r2SCAN meta-GGA predicts that IrRh2Sc3 (P-3m1) has an energy above the hull (EAH) of 1 meV atom⁻¹, a cohesive energy (E_coh) of 6.11 eV atom⁻¹, a Fermi-level density of states of 0.29 per eV per atom, an unenhanced Sommerfeld coefficient γ of 4.02 mJ/(mol K²), a ρ_calc of 8.91 g/cm^3 and a formation energy E_f calculated with spin–orbit coupling (SOC) of -1.090 eV atom⁻¹.

r2SCAN meta-GGA predicts that Ti2FeAl (P4/mmm) has an energy above the hull (EAH) of 21 meV atom⁻¹, a cohesive energy (E_coh) of 4.72 eV atom⁻¹, a Fermi-level density of states of 0.62 per eV per atom, an unenhanced Sommerfeld coefficient γ of 5.80 mJ/(mol K²) and a ρ_calc of 4.99 g/cm^3.

r2SCAN meta-GGA predicts that VFe6Co (P4/mmm) has an energy above the hull (EAH) of 14 meV atom⁻¹, a cohesive energy (E_coh) of 4.78 eV atom⁻¹, a Fermi-level density of states of 0.36 per eV per atom, an unenhanced Sommerfeld coefficient γ of 6.88 mJ/(mol K²) and a ρ_calc of 7.85 g/cm^3.

r2SCAN meta-GGA gives CoSc2As (P2_1/m) an energy above the hull (EAH) of 137 meV atom⁻¹, a cohesive energy (E_coh) of 4.72 eV atom⁻¹, a Fermi-level density of states of 0.27 per eV per atom, an unenhanced Sommerfeld coefficient γ of 2.56 mJ/(mol K²) and a ρ_calc of 5.31 g/cm^3.

r2SCAN+rVV10 predicts that Y5Sb2Te2 (Cmce) has an energy above the hull (EAH) of 85 meV atom⁻¹, a cohesive energy (E_coh) of 4.87 eV atom⁻¹, a Fermi-level density of states of 0.68 per eV per atom, an unenhanced Sommerfeld coefficient γ of 14.31 mJ/(mol K²), a ρ_calc of 6.29 g/cm^3 and a formation energy E_f calculated with spin–orbit coupling (SOC) of -1.278 eV atom⁻¹.

r2SCAN meta-GGA predicts that Al2InRhSc3Ge2 (Amm2) has an energy above the hull (EAH) of 24 meV atom⁻¹, a cohesive energy (E_coh) of 4.72 eV atom⁻¹, a Fermi-level density of states of 0.33 per eV per atom, an unenhanced Sommerfeld coefficient γ of 6.93 mJ/(mol K²) and a ρ_calc of 5.63 g/cm^3.

r2SCAN meta-GGA gives Cr2ScYB8 (P2/m) an energy above the hull (EAH) of 10 meV atom⁻¹, a cohesive energy (E_coh) of 6.10 eV atom⁻¹, a Fermi-level density of states of 0.04 per eV per atom, an unenhanced Sommerfeld coefficient γ of 1.2 mJ/(mol K²) and a ρ_calc of 4.77 g/cm^3.

r2SCAN meta-GGA gives Zn3Ni13 (Amm2) an energy above the hull (EAH) of 29 meV atom⁻¹, a cohesive energy (E_coh) of 4.12 eV atom⁻¹, a Fermi-level density of states of 1.02 per eV per atom, an unenhanced Sommerfeld coefficient γ of 38.7 mJ/(mol K²) and a ρ_calc of 9.13 g/cm^3.